Simulation summary

rosiaite (O6PbSb2) | r²SCAN | net magnetisation per formula unit 0.00 Bohr magnetons
trigonal N2OU2 in P3m1, trigonal | r²SCAN | net magnetisation per formula unit 4.0 Bohr magnetons
hexagonal Na2SnZn in P6_3/mmc, hexagonal | r2SCAN+rVV10 | net magnetisation per formula unit 0.00 Bohr magnetons
MgGdCu2 in Fm-3m | r²SCAN (remark: other calculations of this phase find no net moment) | net magnetisation per formula unit 7.70 Bohr magnetons